{"formula": "Hg3S2Te", "sg": "P63mc", "xc": "r2SCAN", "unit cell volume [Å³]": 348.5, "number of atoms in the cell": 12}
{"formula": "AlCuHf2", "sg": "Amm2", "xc": "PBEsol", "unit cell volume [Å³]": 141.0, "number of atoms in the cell": 8}
{"formula": "InTl3Ca2N", "sg": "P3m1", "xc": "r2SCAN+rVV10", "unit cell volume (Z = 1) [Å³]": 171.8}
{"formula": "Fe2Ir2CaSrSi4", "sg": "C222", "xc": "PET-OMat-S (machine-learned potential)", "unit cell volume [Å³]": 337.6, "number of atoms in the cell": 20}
{"formula": "Hg3Se2Te", "sg": "P3m1", "xc": "r2SCAN+SOC", "unit cell volume (12 atoms) [Å³]": 374.4, "volume per atom [Å³]": 31.20}
{"formula": "NiTe2O5", "sg": "Pnma", "xc": "r2SCANh", "unit cell volume (Z = 8) [Å³]": 913.3}
{"formula": "BaCaAg4S4", "sg": "C2/m", "xc": "SevenNet-l3i5 (machine-learned potential)", "unit cell volume [Å³]": 460.9, "number of formula units Z": 2}
{"formula": "SnAuLa", "sg": "P63mc", "xc": "r2SCAN", "unit cell volume (6 atoms) [Å³]": 158.0}
{"formula": "KNaLiVTe4", "sg": "I-4", "xc": "r2SCANh", "unit cell volume (Z = 2) [Å³]": 550.6, "volume per atom [Å³]": 34.41}
{"formula": "PtFe2Sr3O9", "sg": "P-3m1", "xc": "r2SCAN+U", "unit cell volume [Å³]": 179.6, "number of atoms in the cell": 15}
{"formula": "AuPd", "sg": "R-3m", "xc": "PBE", "unit cell volume (hexagonal axes) [Å³]": 99.58, "number of formula units Z": 3}
{"formula": "KNaHfF6", "sg": "P312", "xc": "WC", "unit cell volume [Å³]": 162.8, "number of formula units Z": 1}